Simulation summary

Q: What does r²SCAN and r²SCAN+rVV10 give for Sr2InSbS5 (Cmc21)?
A: The max. electronic part of the linear EO coefficient r is 0.64 pm/V.